First-principles data

ilmenite-type MnNiO3 in R-3, rhombohedral, start: r²SCAN / DFT (r²SCAN) / band gap of the r2SCAN run from which G0W0 starts: 1.73 eV